DFT results

At the r²SCAN+rVV10 with HSE06 band edges level, H_i in 2H β-GaSe (in the growth limit that most favours this defect) shows an E_f(q = +1, EF = E_VBM) of 1.15 eV, an E_f(q = 0, EF = E_VBM) of 2.27 eV and an E_f(q = -1, EF = E_VBM) of 2.70 eV.

At the r²SCAN with HSE06 band edges level, In vacancy in In6WO12 (space group R-3) (in the growth that favours it most) shows an E_f(q = +3, EF = E_VBM) of 1.15 eV, an E_f(q = +2, EF = E_VBM) of 1.73 eV, an E_f(q = +1, EF = E_VBM) of 3.28 eV, an E_f(q = 0, EF = E_VBM) of 4.93 eV and an E_f(q = -3, EF = E_VBM) of 10.33 eV.

According to r²SCAN with HSE06 band edges, Fe_Mg in β-NaFeO2-type MgSiN2 (in the growth limit that most favours this defect) has an E_f(q = +2, EF = E_VBM) of -0.99 eV, an E_f(q = +1, EF = E_VBM) of -1.14 eV, an E_f(q = 0, EF = E_VBM) of 0.94 eV, an E_f(q = -1, EF = E_VBM) of 5.25 eV and an E_f(q = -2, EF = E_VBM) of 11.20 eV.

According to r²SCAN+rVV10 with HSE06 band edges, N_Se in Cu2CdGeTeSe3 (space group No. 8) (under growth conditions most conducive to the defect, on the 2a site at (0.89, 0, 0.75)) has an E_f(q = 0, EF = E_VBM) of 2.83 eV and an E_f(q = -1, EF = E_VBM) of 2.87 eV.

At the r²SCAN+rVV10 with HSE06 band edges level, P on Se's site in CdIn4P4Se (space group R3m) (in the growth that favours it most) shows an E_f(q = +1, EF = E_VBM) of 1.56 eV, an E_f(q = 0, EF = E_VBM) of 1.02 eV and an E_f(q = -1, EF = E_VBM) of 1.07 eV.

At the r²SCAN with HSE06 band edges level, K_Ba in cubic perovskite BaZrO3 (in the growth limit that most favours this defect) (remark: further charges may be stable) shows an E_f(q = -1, EF = E_VBM) of 1.64 eV.

According to r²SCAN+rVV10 with HSE06 band edges, Li_Mg in ordered Mg0.2Cd0.8Te (space group No. 160) (in the growth limit that most favours this defect) has an E_f(q = +1, EF = E_VBM) of 1.20 eV, an E_f(q = 0, EF = E_VBM) of 1.00 eV and an E_f(q = -1, EF = E_VBM) of 1.09 eV.

At the r²SCAN+rVV10 with HSE06 band edges level, As vacancy in orpiment (As2S3) (space group P21/c) (site 4e at 0.38 0.18 0.01, in the growth that favours it most) shows an E_f(q = +1, EF = E_VBM) of 0.03 eV, an E_f(q = 0, EF = E_VBM) of 1.10 eV, an E_f(q = -1, EF = E_VBM) of 2.46 eV and an E_f(q = -3, EF = E_VBM) of 6.81 eV.

At the r²SCAN with HSE06 band edges level, V vacancy in Ca2VO4Cl (space group Pbcm) (in the growth that favours it most) (remark: further charges may be stable) shows an E_f(q = +2, EF = E_VBM) of 1.36 eV, an E_f(q = +1, EF = E_VBM) of 2.76 eV, an E_f(q = 0, EF = E_VBM) of 4.79 eV, an E_f(q = -1, EF = E_VBM) of 7.70 eV, an E_f(q = -2, EF = E_VBM) of 10.97 eV and an E_f(q = -3, EF = E_VBM) of 14.72 eV.

According to r²SCAN with HSE06 band edges, Si on Al's site in GaAlP2 (space group R3m) (in the growth that favours it most) has an E_f(q = +1, EF = E_VBM) of -1.09 eV, an E_f(q = 0, EF = E_VBM) of 1.12 eV and an E_f(q = -1, EF = E_VBM) of 3.79 eV.

According to r²SCAN with HSE06 band edges, Ge on P's site in BeGeP2 (space group I-42d) (in the growth that favours it most) has an E_f(q = +1, EF = E_VBM) of 1.21 eV, an E_f(q = 0, EF = E_VBM) of 1.28 eV and an E_f(q = -1, EF = E_VBM) of 1.94 eV.

At the r²SCAN with HSE06 band edges level, substitutional vanadium on the Cd site in cadmium beryllium sulfide (CdBeS2) (space group No. 122) (in the growth limit that most favours this defect) shows an E_f(q = +3, EF = E_VBM) of -0.44 eV, an E_f(q = +2, EF = E_VBM) of -0.70 eV, an E_f(q = +1, EF = E_VBM) of -0.61 eV, an E_f(q = 0, EF = E_VBM) of 1.17 eV, an E_f(q = -1, EF = E_VBM) of 4.63 eV and an E_f(q = -2, EF = E_VBM) of 8.80 eV.